compound & symmetry & case & method & result \\
\hline
Si-ended RuSi(111) (caesium chloride structure) with a CuAu(101) overlayer & - & - & r2SCAN+rVV10 & interfacial cleavage energy 2.49 J m⁻²; W_ad (capped at 2γ_metal) 2.49 J m⁻²; angle of contact 40 °; interfacial distance 1.83 Å \\
InFeGaF6 & #5 & spins parallel & DFT (PBEsol) & calculated E_g 0.17 eV \\
BaSrCa2Pt & #123 & - & r2SCAN meta-GGA & Sr NQCC (absolute value) 8.21 MHz; highest Sr NQR frequency 1.37 MHz; V_zz(Ca) -4.33 ×10²¹ V/m²; asymmetry parameter of the electric field gradient at Ca 0.01; Ca NQCC (absolute value) 4.27 MHz; highest Ca NQR frequency 0.915 MHz \\
Ge4SeSTe2 & #6 & 1 + 1 superlattice & rev-vdW-DF2 & median ħω of optical transitions 2.383 eV \\